DFT results

Compound, Symmetry, Functional, Result
cubic MgSiO3 perovskite, -, r2SCAN meta-GGA, "electrons' distance to the next band at their edge 2.63 eV; holes' least distance to the next band, among the states near their edge 0.00 eV; hole mass in the lightest direction 1.44 mₑ; hole mass in the heaviest direction 1.44 mₑ; distance from the holes' edge to the other spin's 0.00 eV; holes' distance to the next band at their edge 0.00 eV"
Y3SnTe2, #15, r2SCAN+rVV10, mean Bader charge (Y) 1.68 e; mean Bader charge (Sn) -2.04 e; mean Bader charge (Te) -1.50 e